Calculated properties

PBEsol gives Al$_7$Ti$_6$ (R$\bar{3}$m) a unit cell volume (hexagonal axes, 39 atoms) of 617.0 Å³.

PBEsol gives LaAuSi (P-6m2) a unit cell volume (Z = 1) of 67.89 Å³.